Al displaced from its lattice site in GaAs at +2.5% strain was studied in PBEsol, where its defect-pair relaxation volume V_rel equals 0.834 Å3.